Simulation summary

Formula; Space group; Functional; Result; observed
Rb2NiCo2S4; Fmmm, #69; r2SCAN + spin-orbit coupling; "magnetocrystalline anisotropy K 0.075 MJ/m³; anisotropy energy E_ani 0.047 meV per magnetic atom"; -
CrAl2; Cmcm, #63; r2SCAN + spin-orbit coupling; "magnetocrystalline anisotropy K 0.19 MJ/m³; anisotropy energy E_ani 0.050 meV per magnetic atom"; -
triiron aluminide; Immm, #71; r2SCAN + spin-orbit coupling; "magnetocrystalline anisotropy K 1.20 MJ/m³; anisotropy energy E_ani 0.12 meV per magnetic atom; magnetic anisotropy field HK 1.7 T; magnetic hardness parameter κ 0.69; theoretical maximum energy product 627 kJ/m³; spin-only magnetisation 1.78 T"; Fe3Al (Fm-3m): magnetic anisotropy constant -0.008 MJ/m³ (298 K, annealed, fully ordered, 13.9 wt% Al), saturation magnetisation 1.1 T (293 K)
CrNiPt6; P4/mmm, #123; r2SCAN + spin-orbit coupling; "magnetocrystalline anisotropy K 1.14 MJ/m³; anisotropy energy E_ani 0.42 meV per magnetic atom"; -